DFT results

Fm-3m Ag(100) on Pnma Sb2S3(100) / r2SCAN+rVV10 with HSE06 band edges (remark: this method failed a lab check: a barrier's change between two metals on one substrate) / n-type barrier height: 0.31 eV / p-type barrier height: 1.47 eV